Calculated properties

Within r2SCAN+rVV10, a random alloy of Cd$_{x}$Zn$_{1-x}$Se (x = 0.75) in P6$_{3}$mc is found to have an energy of mixing of 8.2 meV per atom, a ΔH$_{mix}$/[x(1 − x)] of 0.087 eV per shared site, a density of 5.57 g/cm^3 and a relative volume of mixing ΔV$_{mix}$/V$_{Vegard}$ of -0.2 %.
ScAsO$_{4}$ in Cmcm (calculated at 300 K) was studied in r2SCAN meta-GGA, where its frequency ω at which the normalized cumulative κ$_{L}$ of 100 nm grains reaches 50% equals 107 cm⁻¹ and its frequency ω at which the normalized cumulative κ$_{L}$ of 100 nm grains reaches 90% equals 286 cm⁻¹.
ZrPtSi in Pnma was studied in r2SCAN + spin-orbit coupling (remark: The undoped crystal's own electrons and holes change the coefficient by 10 μV/K or more up to 10²¹ per cm³ at 300 K, up to 10²¹ at 600 K and up to 10²¹ at 900 K, and the second set's often at heavier doping and lower temperature too. Those values, of which some even have their sign reversed, hang on the overlap, and on giving electrons and holes the same relaxation time. HSE06 gives these bands no gap), where its Seebeck coefficient S$_{a}$ of the undoped material at room temperature equals 31 μV/K, its Seebeck coefficient S$_{a}$ of the undoped material at 600 K equals 58 μV/K, its Seebeck coefficient S$_{a}$ of the undoped material at 900 K equals 44 μV/K, its intrinsic b-axis thermopower at room temperature equals -23 μV/K, its intrinsic b-axis thermopower at 600 K equals -30 μV/K and its intrinsic b-axis thermopower at 900 K equals -31 μV/K.
Within HSE06 hybrid DFT, C$_\text{N}$ in CaMg$_{3}$SiN$_{4}$ in I4$_{1}$/a (at (0.05, 0.43, 0.7), Wyckoff 16f) is found to have an E(+1/0) - E$_{VBM}$ of 0.82 eV, a donor ionization energy (+1/0) of 2.88 eV, an acceptor ionization energy (0/-1) of 1.52 eV and an E$_{CBM}$ - E(0/-1) of 2.18 eV.
Within r2SCAN meta-GGA, AgTi$_{4}$S$_{8}$ in F$\bar{4}$3m is found to have a V$_{zz}$ at the Ag nucleus of 0.00 ×10²¹ V/m², a V$_{zz}$ at the Ti nucleus of 1.04 ×10²¹ V/m², an asymmetry parameter of the electric field gradient at Ti of 0.00, a modulus of the titanium nuclear quadrupole coupling e²Qq/h of 6.22 MHz and a max. NQR freq. (Ti) of 1.33 MHz.
Rb2NaAsBr2Cl4 in I4/mmm was studied in HSE06 hybrid DFT, where its E$_{f}$ equals -1.43 eV per atom.
Within r2SCAN meta-GGA, RbPO3 in P21/c is found to have an energy above the convex hull of 0.0 meV per atom, a cohesive energy E$_{c}$ of 4.98 eV per atom and a density of 3.05 g/cm^3.
I4/mmm ZrAl3(001) on I4/mmm TiAl3(001) was studied in r2SCAN+rVV10, where its W$_{sep}$ equals 3.29 J m-2, its shortest interatomic distance across the interface equals 2.59 Å and its ΔΦ (ZrAl$_{3}$ relative to TiAl$_{3}$) equals -0.0737 eV.
Within r2SCAN meta-GGA, PaFe2 in Fd-3m is found to have a net magnetic moment μ of 0.95 μB/atom.
Within PBEsol0, ZnIn$_{2}$GeAs$_{4}$ in I$\bar{4}$2m (lattice parameters set to ZnIn$_{2}$SnAs$_{4}$ values) is found to have a calculated direct gap E$_{g}$,dir of 0.971 eV.
Rb$_{4}$MgH$_{6}$ in P4/mnc was studied in r2SCAN meta-GGA, where its d$_{NN}$(Mg–H) equals 1.96 Å and its d$_{NN}$(Rb–H) equals 2.88 Å.
Within HSE06 hybrid DFT, Sr$_{6}$Ni$_{2}$RuO$_{12}$ in C2/m is found to have a calculated VBM–CBM gap of 0.00 eV.
Within r2SCAN meta-GGA, Sm$_{3}$GaO$_{6}$ in Cmc2$_{1}$ (remark: signs depend on the cell's orientation) is found to have a piezoelectric strain constant d15 of 6.4 pC/N, a piezoelectric strain constant d24 of 2.5 pC/N, a piezoelectric strain constant d31 of -0.2 pC/N, a piezoelectric strain constant d32 of -1.2 pC/N and a piezoelectric strain constant d33 of 0.9 pC/N.
Sr$_{3}$Y(BO$_{3}$)$_{3}$ in R$\bar{3}$ was studied in r2SCAN meta-GGA, where its modulus of the boron nuclear quadrupole coupling e²Qq/h equals 2.65 MHz and its max. NQR freq. (B) equals 1.33 MHz.
PuP$_{2}$O$_{6}$F$_{2}$ in C2/m was studied in r2SCAN+rVV10, where its b-axis hole effective mass equals 0.87 mₑ and its hole effective mass perpendicular to the bc plane equals 4.8 mₑ.
Within r2SCAN+rVV10, F-43m ZnTe(110) on Fm-3m SrCl2(111) is found to have a W$_{sep}$ of 0.272 J m-2, a shortest interatomic distance across the interface of 2.47 Å and an interface dipole (ID) of 0.345 eV.
Electrons in BaSrLaBiO$_{6}$ in P$\bar{1}$ was studied in HSE06 + spin-orbit coupling, where its thermoelectric power at 600 K and a carrier density of 1e+18 cm⁻³ equals -574 μV/K, its thermoelectric power at 600 K and a carrier density of 1e+19 cm⁻³ equals -378 μV/K, its thermoelectric power at 600 K and a carrier density of 1e+20 cm⁻³ equals -201 μV/K and its thermoelectric power at 600 K and a carrier density of 1e+21 cm⁻³ equals -75 μV/K.
Within r2SCAN meta-GGA, Mg$_{2}$Ta$_{7}$V$_{2}$Be$_{32}$C$_{26}$ in R3m is found to have a density of 5.95 g/cm^3, a formation energy with respect to competing phases of 25 meV per atom, a cohesive energy E$_{c}$ of 5.97 eV per atom and a DOS at the Fermi level of 0.08 per eV per atom.
Within r2SCAN+rVV10, a MoN(10$\bar{1}$1)/Ta(110) junction is found to have a W$_{sep}$ of 4.91 J m-2, a shortest interatomic distance across the interface of 1.98 Å and a ΔΦ (MoN relative to Ta) of -1.01 eV.
Within r2SCAN+rVV10, a tetragonal YSi$_{2}$(001)/InGaSb$_{2}$(001) [zincblende (100)] junction (remark: this method failed a lab check: work of separation) is found to have a W$_{sep}$ of 0.83 J m-2.
Within r2SCAN meta-GGA, Y$_{2}$Co$_{2}$Ag in Cmmm is found to have a V$_{zz}$ at the Y nucleus of 4.27 ×10²¹ V/m², an asymmetry parameter of the electric field gradient at Y of 0.84, a V$_{zz}$ at the Co nucleus of 2.93 ×10²¹ V/m², an asymmetry parameter of the electric field gradient at Co of 0.69, a modulus of the cobalt nuclear quadrupole coupling e²Qq/h of 29.7 MHz and a max. NQR freq. (Co) of 6.05 MHz.
MgFeGe in Pnma was studied in r2SCAN meta-GGA, where its d$_{NN}$(Fe–Ge) equals 2.46 Å and its d$_{NN}$(Mg–Ge) equals 2.80 Å.
Within r2SCAN+rVV10, a Bi(0001)/Ti$_{2}$GaN(0001) junction is found to have a W$_{sep}$ of 2.22 J m-2, a shortest interatomic distance across the interface of 2.78 Å and a ΔΦ (Bi relative to Ti$_{2}$GaN) of -0.671 eV.
Within AMSET without the carriers' screening of phonons (r2SCAN's bands fitted to HSE06's, with spin-orbit coupling), CuGaTeS in I2$_{1}$2$_{1}$2$_{1}$ (temperature: 600, bands: hse06, carriers: holes, doping: 19) is found to have a μ$_{p}$ at 600 K from AMSET of 61 cm²/Vs, a μ$_{h}$ (AMSET, 600 K, second-best axis) of 67 cm²/Vs, a POP share of the total hole scattering rate at 600 K (pure crystal) of 95 %, a 1/τ$_{POP}$ (holes, pure crystal, 600 K) of 49.6 per ps, an AMSET carrier mobility at a p-type doping level of 10¹⁹ cm⁻³ and T = 600 K of 41 cm²/Vs and a p-type conductivity at p = 10¹⁹ cm⁻³ and 600 K (AMSET) of 66 S/cm.
LaFe$_{2}$Al$_{8}$ in Pbam was studied in r2SCAN meta-GGA, where its V$_{zz}$ at the La nucleus equals -8.67 ×10²¹ V/m², its asymmetry parameter of the electric field gradient at La equals 0.43, its modulus of the lanthanum nuclear quadrupole coupling e²Qq/h equals 43.2 MHz and its max. NQR freq. (La) equals 9.08 MHz.
Within r2SCAN+rVV10 with HSE06 band edges, an InVO$_{4}$(011)/monoclinic Al$_{2}$O$_{3}$(100) junction is found to have a valence band offset of InVO$_{4}$ with respect to Al$_{2}$O$_{3}$ of -0.87 eV and a conduction band offset of InVO$_{4}$ with respect to Al$_{2}$O$_{3}$ of -2.86 eV.
MgAl$_{11}$ in P6/mmm was studied in r2SCAN meta-GGA, where its volume per atom equals 16.8 Å^3/atom.
Sr2MnSi2O7 in P-421m was studied in r2SCAN+U, where its average spin moment per Mn atom including induced moments equals 5 Bohr magnetons.
Within r2SCAN + spin-orbit coupling, holes in Ag$_{2}$SnTe$_{2}$Se in Cmc2$_{1}$ (remark: The undoped crystal's own electrons and holes change the coefficient by 10 μV/K or more up to 10¹⁹ per cm³ at 300 K, up to 10²⁰ at 600 K and up to 10²⁰ at 900 K, and the second set's often at heavier doping and lower temperature too. Those values, of which some even have their sign reversed, hang on the gap, and on giving electrons and holes the same relaxation time. r2SCAN usually makes a gap too narrow. HSE06 gives these bands a gap of 0.37 eV) is found to have a thermoelectric power at 600 K and a carrier density of 1e+18 cm⁻³ of -89 μV/K, a thermoelectric power at 600 K and a carrier density of 1e+19 cm⁻³ of 22 μV/K, a thermoelectric power at 600 K and a carrier density of 1e+20 cm⁻³ of 228 μV/K and a thermoelectric power at 600 K and a carrier density of 1e+21 cm⁻³ of 82 μV/K.
MnVO(PO4) in P-1 was studied in r2SCAN+U, where its modulus of the vanadium nuclear quadrupole coupling e²Qq/h equals 6.93 MHz, its max. NQR freq. (V) equals 1.48 MHz, its V$_{zz}$ at the P nucleus equals 0.55 ×10²¹ V/m² and its asymmetry parameter of the electric field gradient at P equals 0.51.
BaRh$_{2}$Si$_{2}$ in Fddd was studied in r2SCAN meta-GGA, where its product of resistivity and electron mean free path along the least favourable axis equals 40.1 ×10⁻¹⁶ Ω m².
Within r2SCAN+rVV10, RbBi in P2$_{1}$/c is found to have a m$_{e}$*[010] of 0.38 mₑ, a m$_{e}$* at 7° from c of 1.2 mₑ and an electron effective mass at 7° from the normal to the bc plane of 2.0 mₑ.